Sr2CoO2Br2 (space group I4/mmm) / r2SCAN+U+rVV10 / total magnetic moment per atom 0.0 μB per atom
Ti4FeSb2 (space group I4/mcm, No. 140) / DFT-r2SCAN / total magnetic moment per atom 0.0 μB per atom